DFT results

Within DFT-r2SCAN, ordered AlP₀.₈Sb₀.₂ [No. 82] (-1.5% biaxial strain in the (001) plane) is found to have a lattice strain perpendicular to the (001) planes of 1.417 %.

WOCl₄ [No. 79] (+1% biaxial strain in the (001) plane) was studied in r²SCAN+rVV10, where its lattice strain perpendicular to the (001) planes equals -0.209 %.